When AgAuNb₄Br₄F₂₄ (P1̄) is calculated with rev-vdW-DF2, the volume of the unit cell is 599.8 Å³ and the number of formula units Z is 1. We ran GGA-PBE on FeAlF₅ (Immm) and found that its volume of the unit cell (14 atoms) is 171.8 Å³ and its volume per atom is 12.27 Å³. We ran PET-OMAD-S (machine-learned potential) on HfWB₂ (Amm2) and found that its volume of the unit cell is 90.14 Å³ and its number of formula units Z is 2. We ran r2SCAN+rVV10 on Ba₃Cr₂O₈ (R3̄m) and found that its volume of the unit cell (hexagonal axes) is 601.4 Å³ and its number of atoms in the cell is 39. When SnSi₃O₈ (Fmm2) is calculated with rigid-ion Morse (force field), the volume of the unit cell is 976.8 Å³ and the number of formula units Z is 4. When CdPb3SeTe3 (P4/mmm) is calculated with GGA-PBEsol, the volume of the unit cell is 245.3 Å³ and the number of atoms in the cell is 8. When WAsBi (Pmn2₁) is calculated with PET-OMAD-S (machine-learned potential), the volume of the unit cell is 129.7 Å³, the number of atoms in the cell is 6 and the volume per atom is 21.62 Å³. We ran LDA on berthierite (FeSb2S4) (Pnma) and found that its volume of the unit cell is 516.3 Å³ and its number of atoms in the cell is 28. When LiBaTiNbO₆ (F4̄3m) is calculated with GGA-PBEsol, the volume of the unit cell (40 atoms) is 491.7 Å³. When Sr2LaIn (Fm-3m) is calculated with RPBE, the volume of the unit cell (Z = 4) is 643.3 Å³. We ran PET-OMat-S (machine-learned potential) on Sc₈SnGe₃N₂ (Amm2) and found that its volume of the unit cell is 534.4 Å³ and its number of formula units Z is 2. When Bi₂Sn₃P₆ (R3m) is calculated with r2SCAN+SOC, the volume of the unit cell (hexagonal axes) is 746.6 Å³ and the number of formula units Z is 3. We ran r2SCAN+D4 on GeS (Imm2) and found that its volume of the unit cell (Z = 10) is 526.2 Å³. We ran PET-MAD-S 1.6 (machine-learned potential) on In₂TeS (P2/m) (remark: doubtful: it relaxed to a cell whose proportions differ from the given one's by over 8%) and found that its volume of the unit cell is 218.6 Å³ and its number of formula units Z is 2. We ran PET-OMAD-S (machine-learned potential) on GaAl₃As₃Bi (R3m) and found that its volume of the unit cell (hexagonal axes) is 597.6 Å³, its number of atoms in the cell is 24 and its volume per atom is 24.90 Å³. When Ti₄S₄Te₃Se (P3m1) is calculated with PBE+D3(BJ), the volume of the unit cell (12 atoms) is 254.8 Å³ and the volume per atom is 21.23 Å³. When MgAl₂Se₄ spinel is calculated with LDA, the volume of the unit cell is 1229 Å³, the number of formula units Z is 8 and the volume per atom is 21.95 Å³. When InPO₄ (F4̄3m) is calculated with LDA, the volume of the unit cell (24 atoms) is 526.6 Å³ and the volume per atom is 21.94 Å³. We ran SevenNet-l3i5 (machine-learned potential) on TiSnS₄ (Imma) and found that its volume of the unit cell is 542.2 Å³ and its number of atoms in the cell is 24. When Ba₂LiIn₇ (P4̄m2) is calculated with r²SCAN, the volume of the unit cell (10 atoms) is 294.9 Å³. When TiPtSn (P6₃/mmc) is calculated with LDA, the volume of the unit cell is 101.3 Å³, the number of atoms in the cell is 6 and the volume per atom is 16.88 Å³. We ran r²SCAN on Ta₂O₅ (C2/m) (remark: doubtful: two programs disagree under PBEsol) and found that its volume of the unit cell is 244.8 Å³ and its number of formula units Z is 2. When wurtzite GaAs (P6₃mc) is calculated with GGA-PBEsol, the volume of the unit cell (Z = 2) is 92.06 Å³. When Ti₃Co₃SiGe₂ (P6̄2m) is calculated with revPBE, the volume of the unit cell is 123.3 Å³, the number of atoms in the cell is 9 and the volume per atom is 13.70 Å³.